Calculated properties

HfSiC<sub>2</sub> in P3m1, No. 156 | DFT-PBEsol | conventional cell volume (8 atoms) 103.6 Å³
SrMnSi in P4/nmm | DFT-PBEsol | unit cell volume 138.8 Å³ | number of formula units Z 2
Na<sub>2</sub>Ti<sub>4</sub>O<sub>9</sub> in C2/m, No. 12 | r²SCAN+U | unit-cell volume 741.6 Å³ | number of formula units Z 4
SbS24I3 in R3m | r²SCAN+D4 | volume of the unit cell (hexagonal axes) 2370 Å³ | number of atoms in the cell 84
NaZnSb in P4/nmm | DFT-r2SCAN | unit cell volume (Z = 2) 145.2 Å³ | volume per atom 24.20 Å³
GeSi<sub>4</sub> in R-3m, No. 166 | GFN1-xTB (tight binding) | conventional cell volume (hexagonal axes, 30 atoms) 672.3 Å³
Cs2Rh3Pb5 in R-3m | DFT-PBE | conventional cell volume (hexagonal axes, 30 atoms) 1202 Å³
BaSrGa<sub>4</sub>O<sub>8</sub> in P1, No. 1 | MACE-MPA-0 (machine-learned potential) | unit cell volume (14 atoms) 222.2 Å³ | volume per atom 15.87 Å³
Sc<sub>5</sub>Pt<sub>4</sub>In in P4/mmm, No. 123 | DFT-r2SCAN | volume of the conventional unit cell (Z = 1) 187.4 Å³ | volume per atom 18.74 Å³
LiSrAlSb<sub>2</sub> in P3m1, No. 156 | r²SCAN+rVV10 | cell volume V 138.8 Å³ | number of formula units Z 1 | volume per atom 27.75 Å³
DyZr3N2 in P63/mmc | DFT-r2SCAN | conventional cell volume (12 atoms) 202.9 Å³ | volume per atom 16.91 Å³
GeRu<sub>2</sub>O<sub>5</sub> in P6<sub>3</sub>/mmc, No. 194 | DFT-r2SCAN | volume of the unit cell (Z = 2) 179.0 Å³
SrPdSb in P-6m2, No. 187 | DFT-PBEsol | cell volume (Z = 1) 78.51 Å³
YPa<sub>3</sub>N<sub>6</sub> in Ia-3, No. 206 | DFT-r2SCAN | cell volume (80 atoms) 1270 Å³ | volume per atom 15.87 Å³
K<sub>3</sub>SbSe<sub>4</sub> in R3c, No. 161 | PET-OMat-S (machine-learned potential) | volume of the conventional unit cell (hexagonal axes, Z = 6) 1639 Å³
low quartz (SiO<sub>2</sub>) | PBE+D3(BJ) | unit cell volume 113.7 Å³ | number of atoms in the cell 9
Na₄Sc₃US₈ in R3̄m | DFT-r2SCAN | unit cell volume (hexagonal axes, 48 atoms) 1009 Å³ | volume per atom 21.03 Å³
Cu<sub>2</sub>CoSiO<sub>4</sub> in Pmn2<sub>1</sub>, No. 31 | r²SCAN+U | cell volume 177.6 Å³ | number of atoms in the cell 16
NaCoC in Cmce, No. 64 | DFT-r2SCAN | cell volume (24 atoms) 337.0 Å³ | volume per atom 14.04 Å³
InGaNAs in Cm | PET-OMat-S (machine-learned potential) | unit cell volume 311.6 Å³ | number of formula units Z 4 | volume per atom 19.47 Å³
CdZn4S4Te in R3m | PET-OMAD-S (machine-learned potential) | unit-cell volume (hexagonal axes, 30 atoms) 658.5 Å³
InTiBr<sub>3</sub> in C2/m, No. 12 | r²SCAN+U+rVV10 | cell volume V (20 atoms) 598.2 Å³ | volume per atom 29.91 Å³
LiEuBi in Pnma | PBE+U | conventional cell volume (12 atoms) 345.1 Å³ | volume per atom 28.76 Å³
Y3CrO4Se2 in P-3m1 | r²SCAN+rVV10 | cell volume (Z = 1) 165.1 Å³ | volume per atom 16.51 Å³
BaNi2Al3 in P6/mmm | DFT-r2SCAN | unit cell volume (Z = 1) 109.5 Å³
TiPb2S6 in P-3m1 | PET-OMAD-S+D3(BJ) (machine-learned potential) | unit cell volume (9 atoms) 183.8 Å³
FrCs2I3Cl6 in C2/m | DFT-HSE06 | volume of the unit cell (Z = 2) 917.8 Å³
Mn<sub>2</sub>(CN<sub>2</sub>)S<sub>2</sub> in C2/m, No. 12 | r²SCAN+rVV10 | unit cell volume 210.1 Å³ | number of atoms in the cell 14
TaRuSi in Ima2, No. 46 | DFT-PBE | unit-cell volume (36 atoms) 531.7 Å³
In<sub>4</sub>PAs<sub>2</sub>Sb in P3m1, No. 156 | DFT (LDA) | unit-cell volume 227.1 Å³ | number of atoms in the cell 8
ZrIn<sub>2</sub>Zn in I4/mmm, No. 139 | SCAN+rVV10 | unit cell volume 161.3 Å³ | number of atoms in the cell 8
CsYLuBr<sub>7</sub> in Amm2, No. 38 | PET-OMat-S (machine-learned potential) | cell volume V 726.2 Å³ | number of formula units Z 2 | volume per atom 36.31 Å³